Computed values

Task: estimate the DFT-r2SCAN result for LuFeC₂ (Amm2, orthorhombic).
Answer: unit-cell volume 92.40 Å³ and number of formula units Z 2

Q: What does PET-OMat-S (machine-learned potential) give for WMoO6 (P4/n)?
A: The unit-cell volume (16 atoms) is 225.8 Å³.